| Formula | Symmetry | System | Theory | Remark | Result | lab value |
|---|---|---|---|---|---|---|
| Ba$_6$ZrSe$_8$ | Fm$\bar{3}$m, cubic | - | PBEsol | - | average electronic part of the relative permittivity 5.587; mean long-wavelength refractive index 2.364; double refraction (n$_e$ − n$_o$) 0.000 | - |
| scandium(III) selenide | C2/m, monoclinic | - | r2SCAN+D3(BJ) | doubtful | average electronic part of the relative permittivity 8.641; mean long-wavelength refractive index 2.939 | - |
| Ga$_4$P$_3$As | R3m, rhombohedral | - | r2SCAN+D3(BJ) | - | average electronic part of the relative permittivity 9.802; mean long-wavelength refractive index 3.131 | - |
| TiAuAl | F$\bar{4}$3m, cubic | - | PBEsol | doubtful | average electronic part of the relative permittivity 25.12; mean long-wavelength refractive index 5.012 | - |
| O6Rb4SSe | P3m1, #156 | - | PBEsol | - | average electronic part of the relative permittivity 2.646; mean long-wavelength refractive index 1.627; double refraction (n$_e$ − n$_o$) -0.042 | - |
| SrAlInSnO6 | R3 | - | r2SCAN+D3(BJ) | - | average electronic part of the relative permittivity 3.204; mean long-wavelength refractive index 1.790; double refraction (n$_e$ − n$_o$) -0.162 | - |
| TlInPbBr$_2$I$_2$ | Cm, monoclinic | - | PBEsol | - | average electronic part of the relative permittivity 6.698; mean long-wavelength refractive index 2.588 | - |
| Y$_3$GaInN$_5$ | Imm2, orthorhombic | - | PBEsol | doubtful | average electronic part of the relative permittivity 10.95; mean long-wavelength refractive index 3.309 | - |
| Cs$_2$NaAsBr$_2$Cl$_4$ | I4/mmm, tetragonal | - | LDA | - | average electronic part of the relative permittivity 3.575; mean long-wavelength refractive index 1.891; double refraction (n$_e$ − n$_o$) 0.080 | - |
| NaO$_2$Cl | C2/c, monoclinic | +1% strain applied along the [001] axis | AK13 | - | average electronic part of the relative permittivity 2.224; mean long-wavelength refractive index 1.491 | - |
| lead sulfide | P2$_1$/m, monoclinic | at 1.5 GPa | r2SCAN | doubtful | average electronic part of the relative permittivity 9.216; mean long-wavelength refractive index 3.036 | PbS (Fm-3m) at ambient pressure: refractive index 4.1 (bulk); PbS (cubic, Fm-3m) at ambient pressure: electronic permittivity 17 |
| Co$_4$P$_4$SeS$_3$ | R3, rhombohedral | - | HLE16 | doubtful | average electronic part of the relative permittivity 25.50; mean long-wavelength refractive index 5.050 | - |
| K$_3$NaC$_4$N$_4$ | Fmm2, orthorhombic | - | r2SCAN | - | average electronic part of the relative permittivity 2.058; mean long-wavelength refractive index 1.435 | - |
| Ir$_2$BiAsS$_2$ | P2$_1$, monoclinic | - | PBEsol | - | average electronic part of the relative permittivity 19.10; mean long-wavelength refractive index 4.371 | - |
| NaLuBi$_2$O$_6$ | R3, rhombohedral | - | GAM | doubtful | average electronic part of the relative permittivity 6.240; mean long-wavelength refractive index 2.498 | - |
| MgSbSeSI | C2/m, monoclinic | - | PBEsol | - | average electronic part of the relative permittivity 9.570; mean long-wavelength refractive index 3.094 | - |